Calculated properties

We ran DFT-HSE06 on Cs2Si(OH)6 in R-3 and found that its calculated band gap is 6.07 eV.
We ran DFT-HSE06 on U2KSe6 in Immm, #71 and found that its calculated band gap is 0.00 eV.
We ran DD-RSH-CAM with spin-orbit coupling on BaCl2 in P42/mnm and found that its calculated band gap is 8.94 eV.
When ScRbSSe in R3m, #160 (lattice fixed to that of KScSSe) is calculated with DFT-HSE06, the calculated band gap is 2.47 eV.
We ran DFT-HSE06 on SnCeRbSe3 in P2_1/m, #11 and found that its calculated band gap is 1.55 eV.
We ran DFT-r2SCAN on SrCl2·H2O in Pnma, #62 and found that its calculated band gap is 5.88 eV.
We ran DFT-r2SCAN on GdWB4 in Pbam and found that its calculated band gap is 0.09 eV.
We ran DFT-HSE06 on HfRaS3 in Pnma, #62 and found that its calculated band gap is 1.76 eV.
We ran r2SCAN+U on Na2Ni2Mo3O12 in C2/c and found that its calculated band gap is 3.71 eV.
We ran r2SCAN+D4 on As8Te3 in R-3m, #166 and found that its calculated band gap is 0.00 eV.
We ran HSEsol on ordered Cs1.875Na0.125PdI2Cl4 in Imm2, #44 and found that its calculated band gap is 1.95 eV.
We ran HSE06+D3(BJ) on OsP6O12 in R-3, #148 and found that its calculated band gap is 0.00 eV.
When Mg2Pb5S5Se2 in R3m, #160 is calculated with DFT-HSE06, the calculated band gap is 0.76 eV.
When W5Nb4La4O27 in P-3c1, #165 is calculated with DFT-r2SCAN, the calculated band gap is 0.00 eV.
When MoNdO4Br in P-1, #2 is calculated with DFT-HSE06 (remark: 4f levels left out), the calculated band gap is 3.06 eV.
We ran G0W0 with spin-orbit coupling on GaSe2 in P-1 and found that its calculated band gap is 1.82 eV.
We ran DFT-r2SCAN on Ir2SnGe in P-6m2 (3 + 3 superlattice) and found that its calculated band gap is 0.00 eV.
We ran DFT-HSE06 on ordered Sr0.2Ca0.8O in C2/m, #12 and found that its calculated band gap is 5.16 eV.
We ran DFT-r2SCAN on HfZr2TiN in P4/mmm and found that its calculated band gap is 0.00 eV.
When CaCoGa5 in P4/mmm is calculated with DFT-r2SCAN, the calculated band gap is 0.00 eV.
We ran DFT-HSE06 on FeCoBr6 in C2/m, #12 and found that its calculated band gap is 0.10 eV.
We ran DFT-HSE06 on GaCd2NaTe4 in I-42m, #121 and found that its calculated band gap is 1.79 eV.
We ran TM on CO2 in R-3c (at 3 GPa) and found that its calculated band gap is 6.80 eV.
When Na2UHfN4 in P2/m is calculated with DFT-HSE06, the calculated band gap is 2.27 eV.